Compound, Method, Remark, Result
"melt-quenched amorphous SiH (atomic ratio Si:H = 90:10, density 2.313 g/cm³)", r2SCAN+rVV10, a learned potential made the glass; this method failed its lab check; its conductivities tend to be low, κAF at 600 K 0.756 W/m-K
amorphous Ti39Ta37Zr24 oxide, r2SCAN+rVV10, a learned potential made the glass; this method failed its lab check; its conductivities tend to be low, κAF at 100 K 0.402 W/m-K; κAF at 150 K 0.572 W/m-K; κAF at 200 K 0.699 W/m-K; κAF at 250 K 0.792 W/m-K; κAF at 400 K 0.947 W/m-K; κAF at 500 K 0.997 W/m-K
"melt-quenched amorphous hafnium scandium oxynitride (Sc/(Hf+Sc) = 0.09, N/(N+O) = 0.29)", r2SCAN+rVV10, a learned potential made the glass; this method failed its lab check; its conductivities tend to be low, κAF at 100 K 0.408 W/m-K; κAF at 150 K 0.559 W/m-K; κAF at 200 K 0.677 W/m-K; κAF at 250 K 0.765 W/m-K; κAF at 400 K 0.909 W/m-K; κAF at 500 K 0.953 W/m-K
"melt-quenched amorphous Si-C-H (35 at.% C and 10 at.% H, balance Si, density 2.130 g/cm³)", r2SCAN+rVV10, a learned potential made the glass; this method failed its lab check; its conductivities tend to be low, κAF at 600 K 0.812 W/m-K
melt-quenched amorphous In0.61Zn0.28Sn0.11O1.42, r2SCAN+rVV10, a learned potential made the glass; this method failed its lab check; its conductivities tend to be low, κAF at 100 K 0.455 W/m-K; κAF at 150 K 0.594 W/m-K; κAF at 200 K 0.689 W/m-K; κAF at 250 K 0.753 W/m-K; κAF at 400 K 0.849 W/m-K; κAF at 500 K 0.876 W/m-K
melt-quenched amorphous Al0.41La0.3Y0.21Hf0.08O1.54, r2SCAN+rVV10, a learned potential made the glass; this method failed its lab check; its conductivities tend to be low, κAF at 600 K 0.931 W/m-K